a Tc(0001)/NdBO₃(011) Schottky contact was studied in r2SCAN+rVV10 with HSE06 band edges (remark: this method failed a lab check: a barrier's change between two metals on one substrate; 4f levels left out), where its E_c − E_F at the interface equals 3.35 eV and its E_F − E_v at the interface equals 3.07 eV.
Within r2SCAN+rVV10 with HSE06 band edges, a ScAs(100)/WO₃(001) Schottky contact (remark: this method failed a lab check: a barrier's change between two metals on one substrate) is found to have an E_c − E_F at the interface of -0.343 eV and an E_F − E_v at the interface of 2.01 eV.